Computed values

r²SCAN gives SrMgAg (#62) a shear modulus μ of 14.8 GPa, an elastic modulus (E) of 38.9 GPa, a Poisson ratio (ν) of 0.31, a density of 4.37 g/cm3, a bulk modulus −V(∂P/∂V) of 34.5 GPa and a universal elastic anisotropy index of 0.74.
r2SCAN+rVV10 predicts that La4RhIrSe2 (#10) has a single-crystal elastic constant C46 of 11.7 GPa.
r²SCAN gives SrRh2Ga2B (#123) an absolute value of eQV_zz/h at the boron nucleus of 1.84 MHz and a highest zero-field quadrupole resonance frequency of the B nuclei of 0.921 MHz.
r²SCAN predicts that Na2CaAsF (P4/mmm) has a Na–F nearest-neighbor distance of 2.22 Å, a Ca–F nearest-neighbor distance of 2.41 Å and a Ca–As nearest-neighbor distance of 3.13 Å.
r2SCAN+U and HSE06 gives BaMnIrO6 (P312) (remark: signs depend on the cell's orientation) a piezoelectric matrix element d14 (strain-charge form) of -5.0 pC/N and a piezoelectric matrix element d22 (strain-charge form) of -0.2 pC/N.
r2SCAN+SOC predicts that CoNi14Rh (#38) has an orbital contribution to the Co magnetic moment with spins oriented along the c axis of 0.076 μ_B and a μ_orb of Co (spins ∥ a) of 0.078 μ_B.
PBEsol gives MgMn2Se2Te (#44) (remark: not the ground state; without LO-TO splitting) an ω_max(Γ) of 268 cm⁻¹.
r²SCAN gives InHfTaO6 (#163) a per-axis rms displacement of In atoms from equilibrium at 0 K of 0.033 Å, a per-axis rms displacement of Hf atoms from equilibrium at 0 K of 0.029 Å, a per-axis rms displacement of Ta atoms from equilibrium at 0 K of 0.028 Å and a per-axis rms displacement of O atoms from equilibrium at 0 K of 0.053 Å.